Compound  Space group  Theory  Result
IrFe3Zr2  R-3m  r2SCAN+SOC  μ_orb of Fe (spins ∥ a) 0.084 Bohr magnetons
NiFe15  Pm-3m  r2SCAN+SOC  μ_orb of Ni (spins ∥ a) 0.062 Bohr magnetons
ZrTi2In4  I4/mmm  r2SCAN+SOC  orbital moment μL of Zr for spins parallel to the c axis -0.003 Bohr magnetons; μ_orb of Zr (spins ∥ a) -0.002 Bohr magnetons
V3CrO8  Cm  r2SCAN+SOC  Cr orbital moment for magnetization along the b axis -0.028 Bohr magnetons; Cr orbital magnetic moment (spin quantization axis along [0.57 0 1]) -0.026 Bohr magnetons